Calculations on Nb₂ZrSi₂C₅ (R3m) with PET-OMat-S (machine-learned potential) yield a unit cell volume (hexagonal axes) of 398.7 Å³ and a number of formula units Z of 3.
Calculations on Al₂NP (P6̄m2) with optB88-vdW yield a unit cell volume (4 atoms) of 82.65 Å³.
With r2SCAN, we obtain for Th₅SiS₄ (Immm) a unit cell volume (Z = 2) of 486.4 Å³ and a volume per atom of 24.32 Å³.
With r2SCAN, we obtain for GdRbO₂ (R3̄m) a unit cell volume (hexagonal axes, Z = 3) of 212.5 Å³.
With r2SCAN, we obtain for Mn₂V (I4/mmm) a unit cell volume (Z = 2) of 67.64 Å³ and a volume per atom of 11.27 Å³.
With r²SCAN+rVV10, we obtain for Zn₂CaGe₂ (I4/mmm) a unit cell volume of 189.2 Å³ and a number of formula units Z of 2.
Calculations on Mo₃W₂ (I4/mmm) with r²SCAN+SOC yield a unit cell volume of 157.4 Å³ and a number of formula units Z of 2.
With PBE, we obtain for NiFeSb₆ (C2/m) a unit cell volume (32 atoms) of 766.7 Å³.
With MS1, we obtain for CsIBr₂ (R3̄m) a unit cell volume (hexagonal axes, 12 atoms) of 523.4 Å³.
With rev-vdW-DF2, we obtain for ZnHgI₄ (P4̄m2) a unit cell volume (6 atoms) of 230.0 Å³ and a volume per atom of 38.33 Å³.
With r2SCAN, we obtain for Sc₄PS₂ (Cmcm) a unit cell volume (Z = 4) of 523.3 Å³.
Calculations on Sc6Sb3N5 (P-3m1) with r2SCAN yield a unit cell volume (Z = 1) of 215.9 Å³.